Calculated properties

Within DFT (r2SCAN), LiHfPtAl (space group P6₃mc) is found to have a conventional cell volume of 132.6 Å³ and a number of atoms in the cell of 8.
CoAs (space group Pnma) was studied in DFT (PBEsol), where its volume of the unit cell (8 atoms) equals 102.9 Å³.
Within DFT (r2SCAN), YAu₂Al₃ (space group P6/mmm) is found to have a unit cell volume (6 atoms) of 111.3 Å³ and a volume per atom of 18.56 Å³.
Hf₃Pd₁₂Al (space group P4/mmm) was studied in DFT (r2SCAN), where its volume of the conventional unit cell (Z = 1) equals 247.4 Å³.
Ag6ZnIn (space group P4/mmm) was studied in DFT (PBE), where its cell volume (8 atoms) equals 144.3 Å³.
Within DFT (PBE), HfNiSi (space group F4̄3m) is found to have a conventional cell volume of 193.4 Å³, a number of formula units Z of 4 and a volume per atom of 16.12 Å³.
Within DFT (r2SCAN), Be₁₃C₅N₂ (space group R3m) is found to have a unit cell volume (hexagonal axes, 60 atoms) of 408.0 Å³.
Within DFT (r2SCAN), Ag₂In₂GeS₆ (space group Cc) is found to have a volume of the unit cell (44 atoms) of 1039 Å³.
Within DFT (r2SCAN), MgHgSe2 (space group I-42d) is found to have a volume of the unit cell (16 atoms) of 445.1 Å³.
Sc₂SnTe (space group R3m) was studied in PET-MAD-S 1.6 (machine-learned potential), where its conventional cell volume (hexagonal axes) equals 309.3 Å³ and its number of formula units Z equals 3.
ZrAuZn₄ (space group P6/mmm) was studied in hybrid DFT (HSE06), where its unit cell volume (6 atoms) equals 97.95 Å³ and its volume per atom equals 16.32 Å³.
NbSSe (space group P6₃mc) was studied in DFT (LDA), where its unit cell volume equals 117.4 Å³ and its number of atoms in the cell equals 6.
Mo (space group Im-3m) was studied in BLYP, where its unit cell volume (2 atoms) equals 32.82 Å³.
Within hybrid DFT (HSE06), CuAu-type NiPt is found to have a unit-cell volume of 27.12 Å³ and a number of formula units Z of 1.
Within DFT (r2SCAN), Pt3Cu4 (space group R-3) is found to have a volume of the conventional unit cell (hexagonal axes, 42 atoms) of 551.9 Å³.
PrScPt₂Zn (space group F222) was studied in DFT (PBEsol), where its unit cell volume equals 395.0 Å³ and its number of formula units Z equals 4.